## YInO₃ (P6₃cm), N substituting for O (N_{O}), 4b position, fractional coordinates 1/3, 2/3, 0.24
r2SCAN with HSE06 band edges results
no. of unpaired electrons for defect charge +3: 2
no. of unpaired electrons for defect charge +2: 1
no. of unpaired electrons for defect charge +1: 0.00
no. of unpaired electrons for defect charge 0: 1
no. of unpaired electrons for defect charge -1: 0.00

## In₃VSe₄ (I4̄3m)
r2SCAN results
remark: without LO-TO splitting
top zone-centre optical mode: 377 cm^-1

## PtSn2Se6 (R-3)
rVV10 results
bulk modulus B: 38 GPa

## D024 ZrPt₃ (P6₃/mmc), free holes
r2SCAN + SOC results
remark: The undoped crystal's own electrons and holes change the coefficient by 10 μV/K or more up to 10²⁰ per cm³ at 300 K, up to 10²¹ at 600 K and up to 10²¹ at 900 K, and the second set's often at heavier doping and lower temperature too. Those values, of which some even have their sign reversed, hang on the overlap, and on giving electrons and holes the same relaxation time. HSE06 gives these bands no gap
Seebeck coefficient S at T = 900 K and doping concentration 1e+18 cm⁻³: 1 uV/K
Seebeck coefficient S at T = 900 K and doping concentration 1e+19 cm⁻³: 1 uV/K
Seebeck coefficient S at T = 900 K and doping concentration 1e+20 cm⁻³: 3 uV/K
Seebeck coefficient S at T = 900 K and doping concentration 1e+21 cm⁻³: 25 uV/K